Q: What does r2SCAN give for BaPPt [#198]?
A: The conventional cell volume is 283.3 Å³ and the number of formula units Z is 4.

Q: What does MACE-MPA-0 (machine-learned potential) give for TiNiSb [F-43m]?
A: The conventional cell volume is 207.0 Å³, the number of formula units Z is 4 and the volume per atom is 17.25 Å³.

Task: estimate the PBEsol result for zinc-blende HPd.
Answer: conventional cell volume (8 atoms) 72.72 Å³

Task: estimate the rev-vdW-DF2 result for As<sub>2</sub>Fe<sub>2</sub>Sr [#139].
Answer: conventional cell volume (Z = 2) 183.6 Å³